r2SCAN meta-GGA predicts that CFe3W3 (space group Fd-3m, cubic) has a net moment of 7.65 μB/formula unit.

TASK predicts that AlB2Mn2 MAB phase (space group Cmmm, orthorhombic) (remark: other calculations of this phase find no net moment) has a magnetic moment of 4.80 μB/formula unit.

r2SCAN meta-GGA predicts that Ca2N2Sr (space group P-3m1, trigonal) has a magnetic moment of 0.00 μB/formula unit.

LDA+U+SOC gives GaNd2Ni2 (space group Immm, orthorhombic) (remark: other calculations of this phase find no net moment) a total magnetic moment of 6.16 μB per formula unit.

r2SCAN meta-GGA predicts that AgSn3Y5 (space group P63/mcm, hexagonal) has a total magnetic moment per formula unit of 1.56 Bohr magnetons.

DFT (PBEsol) gives Co9Al2Ga (space group Immm) (remark: another spin order may be lower) a net magnetic moment of 11.98 μB per formula unit.

r2SCAN meta-GGA predicts that NaSe4Tl3 (space group I422, tetragonal) has a total spin moment per formula unit of 0.00 μB.

r2SCAN+rVV10 gives TiSbTe4 (space group P21/m) a magnetic moment per formula unit of 0.00 μB.